Computed values

RbSrMg4 (space group F-43m, #216); PET-OMAD-S (machine-learned potential); unit cell volume (24 atoms) 786.1 Å³
Fe4Pd4Ni5 (space group I4/m, #87); EAM (force field); unit cell volume (26 atoms) 325.6 Å³
BaZn2(AsO4)2 (space group P21/c); r2SCAN+rVV10; unit cell volume (52 atoms) 676.5 Å³
CrSnS3 (space group P2_1/m, #11); r2SCAN+rVV10; unit cell volume (Z = 2) 203.8 Å³
Ba6Sr6Pb4SO3 (space group Fmm2, #42); SevenNet-0 (machine-learned potential); unit cell volume 2648 Å³; number of formula units Z 4; volume per atom 33.10 Å³
NaPd2Te3 (space group P-3m1); r2SCAN+rVV10; unit cell volume (Z = 2) 313.8 Å³; volume per atom 26.15 Å³
Nb4Si (space group P4/nbm, #125); r²SCAN; unit cell volume 1200 Å³; number of formula units Z 14; volume per atom 17.14 Å³
Ta2NbMo3 (space group P4/mmm, #123); GGA-PBEsol; unit cell volume (6 atoms) 97.89 Å³; volume per atom 16.32 Å³